DFT results

| Crystal | Space group | System | Method | Remark | Result | experiment |
|---|---|---|---|---|---|---|
| CuAuInAlSe4 | I-4 | - | HSE06+D3 | with spin-orbit coupling | energy above competing phases 51 meV/atom | - |
| Rh7Bi4S4 | C2/m | - | r²SCAN | - | mean Bader charge (Rh) -0.02 e; mean Bader charge (Bi) 0.55 e; mean Bader charge (S) -0.52 e | - |
| Y3ScPd12 | P4/mmm | - | r²SCAN | - | shear modulus 58.5 GPa; Young's modulus 154 GPa; Poisson ratio 0.32; density 9.81 g/cm³; hydrostatic bulk modulus 142 GPa; universal anisotropy index 0.42 | - |
| 8H hexagonal perovskite LiBa4Ta3O12 | - | - | PBE+D3 | - | static dielectric constant 40.4 | LiBa4Ta3O12 (8H): static permittivity 28 (polycrystal, 298 K) |
| Tl2OsI2Br4 | C2/m | - | r²SCAN+rVV10 | - | field gradient Vzz (Tl) 3.11 ×10²¹ V/m²; field gradient's asymmetry (Tl) 0.55; field gradient Vzz (I) 45.2 ×10²¹ V/m²; field gradient's asymmetry (I) 0.29; quadrupole coupling size (I) 752 MHz; highest NQR line (I) 222 MHz | - |
| Nd2MgNi2 | P4/mbm | - | r²SCAN | - | formation energy -0.25 eV per atom | - |
| SrCa2Ir | Cmcm | - | r²SCAN | - | lattice constant a 4.262 Å; lattice constant b 12.54 Å; lattice constant c 9.324 Å; density 4.797 g/cm³; mean distance to the nearest neighbour 2.980 Å; shortest distance between two atoms 2.945 Å | - |
| film of AgMg(110) on Ti-terminated 211 MAX-structured Ti2GaC(0001) | - | - | r²SCAN+rVV10 | - | work of separation 3.18 J/m²; work of adhesion (at most twice the metal's surface energy) 2.18 J/m²; contact angle 0 degrees; spacing 2.46 Å | - |
| HfAuIn | F-43m | elements: metals | r²SCAN | - | energy of the cheapest swap of two unlike atoms 2.52 eV | - |
| SrCaCo | C2/m | - | r²SCAN+rVV10 | - | elastic constant (C44) 15.9 GPa; elastic constant (C55) 15.9 GPa; elastic constant (C66) 4.3 GPa; elastic constant (C15) 1.7 GPa; elastic constant (C25) -1.3 GPa; elastic constant (C35) -0.7 GPa | - |
| Rb3AsSe4 | Pnma | - | r²SCAN+rVV10 shifted to the HSE06 gap | - | calculated onset above band gap 0.23 eV; onset of direct absorption at 10 per μm 2.70 eV; direct absorption at 589 nm 0.00 per μm; efficiency of an ideal solar cell 0.5 μm thick by direct absorption 10.7 % | - |
| AuTe2I | Pmma | - | r²SCAN+rVV10 | - | states at the Fermi level per eV per atom of its element (Au 5d) 0.048; states at the Fermi level per eV per atom of its element (Te 5s) 0.003; states at the Fermi level per eV per atom of its element (Te 5p) 0.11; states at the Fermi level per eV per atom of its element (I 5p) 0.039 | - |
| half-Heusler HfIrSb | - | p-type carriers | r²SCAN + SOC | - | highest power factor over relaxation time (300 K) 7.3 ×10¹⁰ W/(m K² s); highest power factor over relaxation time (600 K) 26 ×10¹⁰ W/(m K² s); highest power factor over relaxation time (900 K) 56 ×10¹⁰ W/(m K² s) | - |
| rhombohedral germanium telluride | - | under uniaxial strain of -0.5% in the [1-100] direction | MN12-SX | - | calculated smallest direct gap 1.718 eV | - |
| Ag2MgGeS4 | I-4 | - | HSE | - | calculated least direct gap 2.46 eV; calculated band gap with spin-orbit coupling 2.45 eV; density 4.05 g/cm³; energy above competing phases -14 meV/atom | - |
| ordered Hf0.5Ti0.5S3 | Pm | - | HSE | - | calculated least direct gap 1.50 eV; calculated band gap with spin-orbit coupling 1.46 eV; calculated least direct gap with spin-orbit coupling 1.49 eV | - |
| Sc3InTe6 | R3 | - | r²SCAN | - | volume 31.1 Å³ per atom | - |
| film of ruthenium(0001) on tantalum nitride (10−10) (tungsten carbide type) | - | - | r²SCAN+rVV10 | - | work of separation 2.80 J/m²; work of adhesion (at most twice the metal's surface energy) 2.80 J/m²; contact angle 97.9 degrees; spacing 1.97 Å | - |
| BaPdScSe3 | Pnma | - | r²SCAN+rVV10 | - | elastic constant (C44) 28.7 GPa; elastic constant (C55) 20.6 GPa; elastic constant (C66) 40.5 GPa | - |
| GaAl3Sb4 | Pmn21 | start: r²SCAN | GW (G0W0@r²SCAN) | - | calculated band gap 1.55 eV | - |
| Rb5Br2Cl3 | C2/m | - | r²SCAN+rVV10 | - | nearest neighbours (Rb–Cl) 3.11 Å; nearest neighbours (Rb–Br) 3.53 Å | - |
| ScIrGa2 | Cmcm | (110) slab, thickness t = 11.5 Å | GGA-PBEsol | - | work function 3.59 eV | - |
| Pnnm indium monosulfide (100) contacted by Pm-3m TbMg(110) | - | - | r²SCAN+rVV10 with HSE06 band edges | this method failed a lab check: a barrier's change between two metals on one substrate; 4f levels left out | electron barrier 0.000869 eV; hole barrier 1.89 eV | - |
| ordered Ge0.5Si0.5SSe | C2 | - | PET-OMat-S (machine-learned potential) | - | bulk modulus 18 GPa | - |
| YBiCl6 | C2 | - | HSE | - | calculated least direct gap 5.09 eV; calculated band gap with spin-orbit coupling 3.84 eV; calculated least direct gap with spin-orbit coupling 3.92 eV | - |
| Ca3PtZn8 | R-3m | - | r²SCAN | - | mean Bader basin volume (Ca) 13.9 Å³; mean Bader basin volume (Pt) 27.2 Å³; mean Bader basin volume (Zn) 18.4 Å³ | - |
| ordered ZnTe0.8S0.2 | Imm2 | - | r²SCAN + SOC | - | undoped Seebeck coefficient (900 K) -356 μV/K | - |
| alpha-magnesium sesquicarbide | - | silicon incorporated on the carbon sublattice (Si_C), 4g site at (0.21, 0.88, 0) | HSE | - | transition level above valence band (+1/0) 0.45 eV; transition level below conduction band (+1/0) 1.97 eV | - |
| Ba5Sb3O | I4/mcm | - | r²SCAN+rVV10 | - | density 5.35 g/cm³; energy above competing phases 15 meV/atom; cohesive energy 4.15 eV/atom | - |
| CaNb2O4 | Pbcm | - | r²SCAN shifted to the HSE06 gap | - | calculated onset above band gap 0.36 eV; onset of direct absorption at 10 per μm 2.66 eV; direct absorption at 589 nm 0.00 per μm; efficiency of an ideal solar cell 0.5 μm thick by direct absorption 11.6 % | - |
| LiAcPb2Se4 | I4/mmm | - | r²SCAN | - | volume 29.1 Å³ per atom | - |
| KSrInCl6 | P-31c | - | r²SCAN+rVV10 | - | field gradient Vzz (K) 0.24 ×10²¹ V/m²; field gradient's asymmetry (K) 0.00; quadrupole coupling size (K) 0.351 MHz; highest NQR line (K) 0.175 MHz; field gradient Vzz (Sr) 3.34 ×10²¹ V/m²; field gradient's asymmetry (Sr) 0.00 | - |